r2SCAN meta-GGA predicts that CuZnSb2 (Amm2) has a cell volume V (Z = 2) of 178.0 Å³ and a volume per atom of 22.25 Å³.
r2SCAN+SOC gives MgCdZnSe3 (Imm2) a cell volume V (Z = 2) of 310.3 Å³.
r2SCAN meta-GGA gives MgCdO2 (R-3m, rhombohedral) a cell volume V (hexagonal axes) of 134.5 Å³, a number of formula units Z of 3 and a volume per atom of 11.21 Å³.
DFT (PBEsol) gives Ba3Fe2O8 (R-3m, rhombohedral) a cell volume V (hexagonal axes) of 587.3 Å³, a number of atoms in the cell of 39 and a volume per atom of 15.06 Å³.
AM05 gives Ba4O3 (P-43m) a cell volume V of 214.6 Å³ and a number of formula units Z of 1.
r2SCAN+rVV10 predicts that CsVCl2F (Cmcm, orthorhombic) has a cell volume V (Z = 4) of 491.0 Å³.
DFT (PBEsol) gives WGeO4 (I-4m2, tetragonal) a cell volume V (12 atoms) of 166.3 Å³.
PET-MAD-S 1.6+D3(BJ) (machine-learned potential) gives H5NF2 (Imm2) a cell volume V (Z = 2) of 134.6 Å³.
PET-OMat-S (machine-learned potential) predicts that Ba2MnCo3Sb4 (C222, orthorhombic) has a cell volume V of 467.1 Å³ and a number of formula units Z of 2.
MACE-MPA-0 (machine-learned potential) predicts that monoclinic BaBiO3 (C2/m) has a cell volume V of 343.8 Å³, a number of atoms in the cell of 20 and a volume per atom of 17.19 Å³.
r2SCAN meta-GGA gives W5Si2 (R-3m, rhombohedral) a cell volume V (hexagonal axes) of 315.0 Å³ and a number of formula units Z of 3.
rigid-ion Morse (force field) predicts that Zr3GeO8 (P4/mmm, tetragonal) has a cell volume V of 126.9 Å³ and a number of formula units Z of 1.
MACE-MPA-0 (machine-learned potential) gives CuAg3O2 (R-3m, rhombohedral) a cell volume V (hexagonal axes) of 310.2 Å³ and a number of formula units Z of 3.
r2SCAN meta-GGA predicts that BaPt2Cu2Au (Cccm, orthorhombic) has a cell volume V (24 atoms) of 454.1 Å³.
r2SCAN+rVV10 gives CrTeCl (P3m1, trigonal) a cell volume V (Z = 1) of 74.19 Å³.
r2SCAN+rVV10 gives BaCaC2O6 (P21/m) a cell volume V of 261.6 Å³ and a number of atoms in the cell of 20.
HSE06 hybrid DFT predicts that SrTa2O6 (Pbcn) has a cell volume V of 486.0 Å³ and a number of atoms in the cell of 36.
MACE-MPA-0 (a learned potential that was trained on PBE), at its own relaxed structure and not DFT's predicts that C15 SmRh2 has a cell volume V (Z = 8) of 447.6 Å³.
DFT (PBEsol) predicts that KNa2P (Fm-3m) has a cell volume V of 368.7 Å³ and a number of formula units Z of 4.
r2SCAN meta-GGA gives SnSiGe2 (P-4m2) a cell volume V of 99.00 Å³ and a number of atoms in the cell of 4.
CHGNet 0.3.0 (machine-learned potential) gives Hf3ZrO8 (P-42m, tetragonal) a cell volume V of 137.2 Å³, a number of formula units Z of 1 and a volume per atom of 11.43 Å³.
PET-OMAD-S (machine-learned potential) predicts that Ta2B (I4/mcm) has a cell volume V (12 atoms) of 160.4 Å³.
DFT (PBEsol) gives AgAl3AsPTe2 (I2_12_12_1, orthorhombic) a cell volume V of 815.3 Å³, a number of formula units Z of 4 and a volume per atom of 25.48 Å³.
r2SCAN+U predicts that LiFeCr2O8 (P-4) has a cell volume V (Z = 1) of 238.4 Å³ and a volume per atom of 19.87 Å³.